[WC] tetragonal AgAu (P4/mmm, #123) (remark: doubtful: it includes the strain energy of another functional's geometry): alloy formation energy referenced to the Fm3̄m phases of gold and silver = -63.11 meV atom⁻¹